Computed values

platinum germanide (PtGe) (P6_3mc); r2SCAN meta-GGA; Drude plasma energy (mean over directions) 4.983 eV; Drude plasma energy (in the basal plane) 4.297 eV; Drude plasma energy (along c) 6.128 eV; resistivity times mean free path, ρλ (mean over directions) 15.03 10⁻¹⁶ Ω m²; resistivity times mean free path, ρλ (in the basal plane) 17.95 10⁻¹⁶ Ω m²; resistivity times mean free path, ρλ (along c) 11.33 10⁻¹⁶ Ω m²
hexagonal close-packed La; r2SCAN meta-GGA; Drude plasma energy (mean over directions) 4.891 eV; Drude plasma energy (in the basal plane) 4.606 eV; Drude plasma energy (along c) 5.416 eV; resistivity times mean free path, ρλ (mean over directions) 9.488 10⁻¹⁶ Ω m²; resistivity times mean free path, ρλ (in the basal plane) 11.31 10⁻¹⁶ Ω m²; resistivity times mean free path, ρλ (along c) 7.174 10⁻¹⁶ Ω m²